compound	space group	method	cell volume V (6 atoms) [Å³]
ZrCrN	P4/nmm	MACE-MPA-0 (machine-learned potential)	74.93